Calculated properties

We ran r2SCAN on CaLa2Cu4Si4 (space group Immm) and found that its interband ε2 (0.5 eV) is 41, its interband ε2 (0.75 eV) is 41, its interband ε2 (1 eV) is 28, its interband ε2 (1.25 eV) is 21, its interband ε2 (1.5 eV) is 20 and its interband ε2 (2 eV) is 12.

We ran vdW-DF-cx on a (100)-oriented surface of BaPdSn3 intermetallic (space group I4mm, No. 107) (film thickness 9.8 Å) and found that its theoretical band gap is 0.00 eV.

We ran r2SCAN on RbHg(HF2)F4 (space group P-1, No. 2) and found that its nearest neighbours (H–F) is 1.14 Å, its nearest neighbours (Hg–F) is 1.92 Å and its nearest neighbours (Rb–F) is 2.92 Å.

We ran r2SCAN on silicon zirconium oxynitride glass (Si0.84Zr0.16O0.669N0.887) (remark: a learned potential made the glass) and found that its static dielectric constant is 8.800.

We ran HSE06+BSE on scandium dioxide (space group C2/m, No. 12) and found that its binding energy of the lowest direct exciton is 0.814 eV, its energy of the lowest bright exciton is 4.582 eV and its refractive index at 589 nm with excitons is 2.208.

When AgIn4 intermetallic (space group I4/m, No. 87) is calculated with optB86b-vdW, the density of states within about 0.2 eV of the Fermi level is 0.464 states/eV per atom.

We ran r²SCAN with spin–orbit coupling on YV2Ir2 (space group I4/mmm) and found that its magnetic anisotropy constant is -1.71 MJ/m³ and its magnetic anisotropy energy is -0.48 meV per magnetic atom.

When Ba2CaH6 (barium calcium hydride) (space group P-3m1, No. 164) is calculated with SevenNet-0 (machine-learned potential), the formation energy is -0.52 eV per atom.